Calculated properties

r2SCAN predicts that Ba4HfIr2O12 [R-3m] has a volume of the conventional unit cell (hexagonal axes) of 804.8 Å³ and a number of atoms in the cell of 57.
PBE gives ordered Sr0.75Ca0.25S [#221] a unit cell volume of 214.6 Å³ and a number of atoms in the cell of 8.
r²SCAN+U gives LaCrO4 [P21/c] a volume of the unit cell (24 atoms) of 329.3 Å³.
r2SCAN gives La2CoNiC [P4/mmm] a cell volume V (5 atoms) of 99.02 Å³.
PET-OMat-S+D3(BJ) (machine-learned potential) predicts that SnSSe [#8] has a cell volume V (Z = 8) of 580.1 Å³.
MACE-MPA-0 (machine-learned potential) gives FePtF6 [P-31c] a conventional cell volume (Z = 2) of 212.3 Å³.
rev-vdW-DF2 predicts that WMo3Te8 [#44] has a cell volume V of 609.0 Å³ and a number of formula units Z of 2.
PBEsol gives TlSb2O4Br [#123] a unit cell volume of 128.1 Å³, a number of atoms in the cell of 8 and a volume per atom of 16.01 Å³.